Simulation summary

| Crystal | Symmetry | Functional | Result |
|---|---|---|---|
| Zn2MgSc | P6_3/mmc | DFT-r2SCAN | plasma energy ħω_p 3.62 eV; Fermi velocity v_F (rms) 5.19 ×10⁵ m/s; ρ_0λ product 21.1 ×10⁻¹⁶ Ω m²; ħω_p,min 2.99 eV; maximum Drude plasma frequency 4.64 eV; ρ_0λ along the best axis 14.1 ×10⁻¹⁶ Ω m² |
| Au4AgCuPd2 | P4/mmm | DFT-r2SCAN | plasma energy ħω_p 6.96 eV; Fermi velocity v_F (rms) 9.89 ×10⁵ m/s; ρ_0λ product 10.5 ×10⁻¹⁶ Ω m²; ħω_p,min 6.59 eV; maximum Drude plasma frequency 7.15 eV; ρ_0λ along the best axis 10.0 ×10⁻¹⁶ Ω m² |
| RuMnHf2 | P4/mmm | DFT-r2SCAN | plasma energy ħω_p 4.77 eV; Fermi velocity v_F (rms) 4.69 ×10⁵ m/s; ρ_0λ product 10.9 ×10⁻¹⁶ Ω m²; ħω_p,min 4.70 eV; maximum Drude plasma frequency 4.91 eV; ρ_0λ along the best axis 10.5 ×10⁻¹⁶ Ω m² |
| GaRu2As | P4/mmm | DFT-r2SCAN | plasma energy ħω_p 6.32 eV; Fermi velocity v_F (rms) 9.71 ×10⁵ m/s; ρ_0λ product 12.2 ×10⁻¹⁶ Ω m²; ħω_p,min 5.37 eV; maximum Drude plasma frequency 6.74 eV; ρ_0λ along the best axis 10.7 ×10⁻¹⁶ Ω m² |
| Au3Ag2Ba | Cmcm | DFT-r2SCAN | plasma energy ħω_p 3.78 eV; Fermi velocity v_F (rms) 6.20 ×10⁵ m/s; ρ_0λ product 23.1 ×10⁻¹⁶ Ω m²; ħω_p,min 3.25 eV; maximum Drude plasma frequency 4.42 eV; ρ_0λ along the best axis 18.6 ×10⁻¹⁶ Ω m² |
| Al4Au3La2Sb | P-4m2 | DFT-r2SCAN | plasma energy ħω_p 4.06 eV; Fermi velocity v_F (rms) 6.28 ×10⁵ m/s; ρ_0λ product 19.7 ×10⁻¹⁶ Ω m²; ħω_p,min 2.98 eV; maximum Drude plasma frequency 4.50 eV; ρ_0λ along the best axis 16.4 ×10⁻¹⁶ Ω m² |
| HfTi2Mn9 | C2/m | DFT-r2SCAN | plasma energy ħω_p 1.22 eV; Fermi velocity v_F (rms) 1.23 ×10⁵ m/s; ρ_0λ product 43.7 ×10⁻¹⁶ Ω m²; ħω_p,min 1.00 eV; maximum Drude plasma frequency 1.41 eV; ρ_0λ along the best axis 32.4 ×10⁻¹⁶ Ω m² |
| MnScP | Pnma | DFT-r2SCAN | plasma energy ħω_p 1.58 eV; Fermi velocity v_F (rms) 2.43 ×10⁵ m/s; ρ_0λ product 53.9 ×10⁻¹⁶ Ω m²; ħω_p,min 1.27 eV; maximum Drude plasma frequency 1.76 eV; ρ_0λ along the best axis 46.7 ×10⁻¹⁶ Ω m² |
| Mg4PtZn3 | P4/mmm | DFT-r2SCAN | plasma energy ħω_p 7.21 eV; Fermi velocity v_F (rms) 10.8 ×10⁵ m/s; ρ_0λ product 10.8 ×10⁻¹⁶ Ω m²; ħω_p,min 6.76 eV; maximum Drude plasma frequency 7.42 eV; ρ_0λ along the best axis 10.4 ×10⁻¹⁶ Ω m² |
| SnAl2Ti5 | I4/mmm | DFT-r2SCAN | plasma energy ħω_p 2.68 eV; Fermi velocity v_F (rms) 2.55 ×10⁵ m/s; ħω_p,min 2.15 eV; maximum Drude plasma frequency 2.91 eV |
| GdCd2 | P6/mmm | DFT-r2SCAN | plasma energy ħω_p 4.24 eV; Fermi velocity v_F (rms) 5.26 ×10⁵ m/s; ρ_0λ product 15.1 ×10⁻¹⁶ Ω m²; ħω_p,min 3.79 eV; maximum Drude plasma frequency 5.03 eV; ρ_0λ along the best axis 11.3 ×10⁻¹⁶ Ω m² |
| CoNbB3 | Cmcm | DFT-r2SCAN | plasma energy ħω_p 3.87 eV; Fermi velocity v_F (rms) 4.34 ×10⁵ m/s; ρ_0λ product 15.2 ×10⁻¹⁶ Ω m²; ħω_p,min 3.20 eV; maximum Drude plasma frequency 4.55 eV; ρ_0λ along the best axis 11.1 ×10⁻¹⁶ Ω m² |
| Ag6Au2Ga | C2/m | DFT-r2SCAN | plasma energy ħω_p 7.05 eV; Fermi velocity v_F (rms) 11.4 ×10⁵ m/s; ρ_0λ product 11.8 ×10⁻¹⁶ Ω m²; ħω_p,min 6.71 eV; maximum Drude plasma frequency 7.37 eV; ρ_0λ along the best axis 10.1 ×10⁻¹⁶ Ω m² |
| Zn3AuBa2Ge4 | P-4m2 | DFT-r2SCAN | plasma energy ħω_p 3.79 eV; Fermi velocity v_F (rms) 6.77 ×10⁵ m/s; ρ_0λ product 24.6 ×10⁻¹⁶ Ω m²; ħω_p,min 3.07 eV; maximum Drude plasma frequency 4.11 eV; ρ_0λ along the best axis 20.9 ×10⁻¹⁶ Ω m² |
| NiAsSe | P2_13 | DFT-r2SCAN | plasma energy ħω_p 3.56 eV; Fermi velocity v_F (rms) 3.96 ×10⁵ m/s; ρ_0λ product 16.3 ×10⁻¹⁶ Ω m² |
| Rh6Mn5Mg | Immm | DFT-r2SCAN | plasma energy ħω_p 3.34 eV; Fermi velocity v_F (rms) 2.98 ×10⁵ m/s; ρ_0λ product 15.2 ×10⁻¹⁶ Ω m²; ħω_p,min 1.87 eV; maximum Drude plasma frequency 4.45 eV; ρ_0λ along the best axis 8.92 ×10⁻¹⁶ Ω m² |